Computed values

r2SCAN meta-GGA run on cubic ordered Hf0.25Ti0.75C (Pm-3m) finished: principal EFG component V_zz at the Hf site = 0.00 ×10²¹ V/m², principal EFG component V_zz at the Ti site = 0.87 ×10²¹ V/m², asymmetry parameter η of the Ti EFG tensor = 0.00, Ti quadrupolar coupling magnitude = 5.18 MHz, highest ν_NQR(Ti) = 1.11 MHz
r²SCAN+rVV10 run on Rb3TiSe3 (C2/m) finished: principal EFG component V_zz at the Ti site = 6.00 ×10²¹ V/m², asymmetry parameter η of the Ti EFG tensor = 0.75, Ti quadrupolar coupling magnitude = 35.9 MHz, highest ν_NQR(Ti) = 7.23 MHz
r²SCAN+rVV10 run on monoclinic K2SiO2(OH)2·5H2O (P21) finished: principal EFG component V_zz at the Si site = -2.74 ×10²¹ V/m², asymmetry parameter η of the Si EFG tensor = 0.57
r2SCAN meta-GGA run on HfRh4Zn2Ge (P4/mmm) finished: principal EFG component V_zz at the Ge site = -1.14 ×10²¹ V/m², asymmetry parameter η of the Ge EFG tensor = 0.00, Ge quadrupolar coupling magnitude = 5.40 MHz, highest ν_NQR(Ge) = 0.899 MHz
r2SCAN meta-GGA run on Ca5RhPd4 (P4/mmm) finished: principal EFG component V_zz at the Rh site = 0.42 ×10²¹ V/m², asymmetry parameter η of the Rh EFG tensor = 0.00
r²SCAN+rVV10 run on LiTl2EuCl6 (P21/c) finished: principal EFG component V_zz at the Li site = -0.008 ×10²¹ V/m², asymmetry parameter η of the Li EFG tensor = 0.56, Li quadrupolar coupling magnitude = 0.0081 MHz, highest ν_NQR(Li) = 0.0043 MHz, principal EFG component V_zz at the Tl site = -3.81 ×10²¹ V/m², asymmetry parameter η of the Tl EFG tensor = 0.81
r2SCAN meta-GGA run on orthorhombic BaGa2Ge2 (Cmcm) finished: principal EFG component V_zz at the Ba site = -2.81 ×10²¹ V/m², asymmetry parameter η of the Ba EFG tensor = 0.39, Ba quadrupolar coupling magnitude = 16.0 MHz, highest ν_NQR(Ba) = 8.22 MHz, principal EFG component V_zz at the Ga site = 3.27 ×10²¹ V/m², asymmetry parameter η of the Ga EFG tensor = 0.78
r2SCAN meta-GGA run on tetragonal LaMg2Pd9 (P4/mmm) finished: principal EFG component V_zz at the La site = -3.62 ×10²¹ V/m², asymmetry parameter η of the La EFG tensor = 0.00, La quadrupolar coupling magnitude = 18.0 MHz, highest ν_NQR(La) = 3.86 MHz, principal EFG component V_zz at the Mg site = -0.16 ×10²¹ V/m², asymmetry parameter η of the Mg EFG tensor = 0.00
r2SCAN meta-GGA run on Y12Ni6Au (Im-3) finished: principal EFG component V_zz at the Au site = 0.00 ×10²¹ V/m²
r2SCAN meta-GGA run on L10 FePd (P4/mmm) finished: principal EFG component V_zz at the Fe site = 3.53 ×10²¹ V/m², asymmetry parameter η of the Fe EFG tensor = 0.00
r²SCAN+rVV10 run on TiS3 (Cmcm) finished: principal EFG component V_zz at the Ti site = -0.157 ×10²¹ V/m², asymmetry parameter η of the Ti EFG tensor = 0.17, Ti quadrupolar coupling magnitude = 0.935 MHz, highest ν_NQR(Ti) = 0.200 MHz
r2SCAN meta-GGA run on orthorhombic indium fluoride (Pnma) finished: principal EFG component V_zz at the In site = -0.65 ×10²¹ V/m², asymmetry parameter η of the In EFG tensor = 0.10, In quadrupolar coupling magnitude = 12.2 MHz, highest ν_NQR(In) = 2.03 MHz